Simulation summary

CaFeNiSi₂ in #119 / HSE06 / bulk modulus B 117 GPa
Fm-3m K₂SiF₆(111)/Pnma K₂SO₄(100) stack / r2SCAN+rVV10 / W_sep 0.429 J m-2 / shortest interfacial contact distance 2.47 Å / interface dipole Δ 0.138 eV
BiInMn₂O₆ in #146, arsenic dopant on a bismuth site, substituted fraction x = 1/4 / r2SCANh / calculated max. energy gap near E_F 1.094 eV / calculated energy gap between occupied and unoccupied states 1.094 eV / cell spin magnetic moment 32 Bohr magnetons / largest atomic spin magnetic moment 4.239 Bohr magnetons
AgF₆Sb in #206, sulfur dopant on a fluorine site / r2SCAN with HSE06 band edges (remark: further charges may be stable) / acceptor ionization energy (-/0) 2.27 eV / charge-state transition level (-/0) under the CBM 1.47 eV